r2SCAN+SOC gives conduction electrons in BaGa2(P2O7)2 in P-1, no. 2 a Seebeck coefficient at 900 K and a carrier concentration of 1e+18 cm⁻³ of -556 μV K⁻¹, a Seebeck coefficient at 900 K and a carrier concentration of 1e+19 cm⁻³ of -359 μV K⁻¹ and a Seebeck coefficient at 900 K and a carrier concentration of 1e+20 cm⁻³ of -174 μV K⁻¹.
r2SCAN+rVV10 predicts that CaPdBi3 in Amm2, no. 38 has a (ρλ)_max (worst transport axis) of 42.7 ×10⁻¹⁶ Ω m².
DFT-r2SCAN gives CaPtAl4Ge2 in R-3m, no. 166 a ρ of 5.110 g/cc, a nearest-neighbor distance averaged over all atoms of 2.612 Å, an a of 4.145 Å, a unit-cell parameter c of 32.00 Å and a mean bond length between the Pt site and its 8 nearest neighbours of 2.548 Å.
HSE06+SOC predicts that BiCuO3 in Pnma has a ni at 900 K of 4.2e+16 cm^-3.
CHGNet 0.3.0 (machine-learned potential) predicts that BaCa2LaNi in P4/mmm, no. 123 has a mean atomic volume of 37.7 A^3/atom.
DFT-r2SCAN gives Cs2PuO4 in I4/mmm, no. 139 a net magnetic moment μ of 0.00 Bohr magnetons per atom.
r2SCAN+rVV10 gives ScNiAg3Bi3 in P3m1 a mean atomic volume of 24.8 A^3/atom.
perturbation theory (r2SCAN) gives AgScTe2 in R3m (temperature: 900, bands: hse06, carriers: electrons, doping: 19) an ion-clamped dielectric constant passed to AMSET of 10.5.
DFT-r2SCAN predicts that RuSbO4 in I4_1md, no. 109 has a net magnetic moment μ of 0.00 Bohr magnetons per atom.
DFT-r2SCAN gives Ba2TmO3Cl in P4/nmm a NN Tm–O separation of 2.10 Å, a NN Ba–O separation of 2.53 Å and a NN Tm–Cl separation of 3.06 Å.
DFT-r2SCAN predicts that SrCoMnN2 in Pc, no. 7 has a ρ of 5.80 g/cc, a formation energy ΔEcp relative to the most competing phases of 248 meV atom⁻¹ and an E_coh of 4.29 eV atom⁻¹.
DFT-HSE06 predicts that CaNi2O4 in P2/c, no. 13 has a calculated minimum direct energy gap of 2.24 eV.